At the LDA level, Ir2Rh2Cu (No. 8) shows a volume of the conventional unit cell (10 atoms) of 131.3 Å³.
According to PET-OMat-S (machine-learned potential), MgLu2N (No. 194) has a unit cell volume (Z = 2) of 162.6 Å³.
According to PBEsol, ScGa3Al3Sb7 (R3m) has a unit cell volume (hexagonal axes, 42 atoms) of 1250 Å³ and a volume per atom of 29.76 Å³.
According to r2SCAN0, BaSm2Ti4O12 (No. 6) has a unit cell volume of 2049 Å³ and a number of atoms in the cell of 171.
According to r2SCAN, Ba2(HF)3(AsF6)(BF4)2F (No. 194) has a unit-cell volume (52 atoms) of 723.3 Å³.
According to HSE06, YSeO3F (No. 11) has a volume of the unit cell (Z = 2) of 201.0 Å³.
At the r2SCAN level, K4BaU3O12 (Im-3m) shows a unit-cell volume (40 atoms) of 687.2 Å³.
At the r2SCAN level, Sc10MgZr5Ru10Ag9 (No. 79) shows a unit cell volume of 1235 Å³ and a number of formula units Z of 2.
According to GFN1-xTB (tight binding), In5NP2As2 (No. 160) has a unit cell volume (hexagonal axes, Z = 3) of 747.9 Å³.
At the r2SCAN level, Y2TeS (No. 194) shows a unit cell volume of 199.2 Å³, a number of atoms in the cell of 8 and a volume per atom of 24.90 Å³.
According to r2SCAN, monoclinic ZnAs2 has a unit cell volume of 558.0 Å³ and a number of formula units Z of 8.
According to PBEsol, Cd6STe5 (P3m1) has a volume of the conventional unit cell of 391.7 Å³ and a number of atoms in the cell of 12.
According to r2SCAN, Mg3Zn (No. 139) has a volume of the conventional unit cell (8 atoms) of 159.4 Å³ and a volume per atom of 19.92 Å³.
At the BEEF-vdW level, MgCdZn3Te5 (R3m) shows a cell volume (hexagonal axes) of 976.6 Å³, a number of atoms in the cell of 30 and a volume per atom of 32.55 Å³.
According to r2SCAN+rVV10, CaTe (F-43m) has a conventional cell volume (8 atoms) of 349.6 Å³ and a volume per atom of 43.70 Å³.
According to PBE, ZrTiGe2O8 (Immm) has a cell volume V (24 atoms) of 259.9 Å³.